First-principles data

Crystal, Symmetry, Method, Result
tetragonal Fe5Ni7, #123, r2SCAN, net magnetic moment 1.61 μB/atom
monoclinic Pd5S2, #15, r2SCAN, elastic constant (C46) 0.0 GPa